Simulation summary

DFT-PBEsol run on monoclinic Sc₆GeS₅ (C2/m, no. 12) finished: cell volume V = 422.0 Å³, number of formula units Z = 2, volume per atom = 17.58 Å³
vdW-DF-cx run on tetragonal CuIrW (I4mm, no. 107) finished: volume of the unit cell = 83.81 Å³, number of atoms in the cell = 6
DFT-r2SCAN run on Ac3Si2O7Cl3 (P21) finished: unit cell volume (30 atoms) = 525.6 Å³
r2SCAN+rVV10 run on monoclinic HAsO₃ (metaarsenic acid) (P2₁/c, no. 14) finished: unit-cell volume (20 atoms) = 232.0 Å³, volume per atom = 11.60 Å³
PBE+D3(BJ) run on trigonal TiSnS₄ (P3̄m1, no. 164) finished: unit cell volume = 122.5 Å³, number of atoms in the cell = 6, volume per atom = 20.42 Å³
r2SCAN+rVV10 run on rhombohedral AcHIBr (R3m, no. 160) finished: cell volume (hexagonal axes) = 362.0 Å³, number of formula units Z = 3
DFT-r2SCAN run on TlInZr2Te4 (P-3m1) finished: cell volume V (Z = 1) = 245.6 Å³
DFT (LDA) run on tetragonal Ni₂ReTi₃ (P4/mmm, no. 123) finished: conventional cell volume = 80.10 Å³, number of formula units Z = 1
r2SCAN+rVV10 run on cubic BiAgLi₂ (F4̄3m, no. 216) finished: unit cell volume = 308.2 Å³, number of formula units Z = 4
DFT-r2SCAN run on cubic Pd₇Gd (Fm3̄m, no. 225) finished: volume of the unit cell = 514.9 Å³, number of formula units Z = 4
r2SCAN+rVV10 run on monoclinic LaAsP (P2₁/c, no. 14) finished: unit cell volume (Z = 4) = 287.5 Å³
r2SCAN+U run on orthorhombic AlMnSr₂O₅ (Pnma, no. 62) finished: cell volume (36 atoms) = 471.2 Å³
DFT-r2SCAN run on tetragonal Co₄La₂Ge₃P (P4mm, no. 99) finished: volume of the conventional unit cell (Z = 1) = 167.9 Å³
revPBE run on monoclinic Al₈Rh₂PtRu (C2/m, no. 12) finished: unit-cell volume (Z = 2) = 422.0 Å³
DFT-r2SCAN run on tetragonal Mo₄W₅ (I4/mmm, no. 139) finished: volume of the unit cell = 284.2 Å³, number of formula units Z = 2
DFT-r2SCAN run on rhombohedral Bi₄Sc₅Se (R3̄m, no. 166) finished: unit cell volume (hexagonal axes, Z = 3) = 771.3 Å³
DFT-PBE run on tetragonal CaSeO₄ (calcium selenate) (I4₁/a, no. 88) finished: volume of the unit cell = 316.6 Å³, number of atoms in the cell = 24
r2SCAN+D3(BJ) run on orthorhombic ZrSe₂ (zirconium diselenide) (Cmc2₁, no. 36) finished: unit-cell volume (12 atoms) = 310.9 Å³
PET-MAD-S 1.6+D3(BJ) (machine-learned potential) run on triclinic AsSe₂S₃F (P1, no. 1) finished: cell volume = 175.5 Å³, number of formula units Z = 1, volume per atom = 25.07 Å³
r2SCAN+SOC run on cubic CuRhZnSi (F4̄3m, no. 216) finished: unit-cell volume = 203.9 Å³, number of formula units Z = 4
DFT-PBEsol run on rhombohedral GaAl₂ScO₆ (R3, no. 146) finished: conventional cell volume (hexagonal axes) = 284.3 Å³, number of formula units Z = 3
DFT-PBEsol run on RaNa2SiS4 (I-42m) finished: volume of the unit cell = 395.8 Å³, number of formula units Z = 2
DFT-r2SCAN run on monoclinic V₂CdTe₄ (C2/m, no. 12) finished: unit cell volume = 373.2 Å³, number of formula units Z = 2, volume per atom = 26.66 Å³
DFT-r2SCAN run on monoclinic AlMgTlI₂Br₄ (C2, no. 5) finished: volume of the conventional unit cell = 616.7 Å³, number of atoms in the cell = 18
DFT-PBEsol run on trigonal Pd₄InAu₃ (P3̄m1, no. 164) finished: unit cell volume = 301.4 Å³, number of formula units Z = 2
r2SCAN+rVV10 run on triclinic LiGeSbTe₃ (P1, no. 1) finished: unit cell volume = 169.9 Å³, number of formula units Z = 1, volume per atom = 28.32 Å³
DFT-PBEsol run on monoclinic Zn₂SnPbTe₄ (C2/m, no. 12) finished: unit-cell volume = 429.9 Å³, number of formula units Z = 2
r2SCAN+D3(BJ) run on Ba2MgV2O8 (R-3m) finished: unit cell volume (hexagonal axes, 39 atoms) = 562.0 Å³
MACE-MPA-0 (machine-learned potential) run on rhombohedral NbTi₂CrN₄ (R3m, no. 160) finished: unit-cell volume (hexagonal axes, Z = 3) = 231.5 Å³, volume per atom = 9.645 Å³
r2SCAN+rVV10 run on orthorhombic ordered Rb₀.₅K₀.₅LaS₂ (Pnma, no. 62) finished: conventional cell volume (32 atoms) = 947.5 Å³
DFT (LDA) run on rhombohedral Ga₂O₃ (gallium oxide) (R3m, no. 160) finished: unit cell volume (hexagonal axes, Z = 3) = 151.6 Å³
DFT-HSE06 run on tetragonal ZnCaO₂ (P4/mmm, no. 123) finished: conventional cell volume (Z = 1) = 49.44 Å³, volume per atom = 12.36 Å³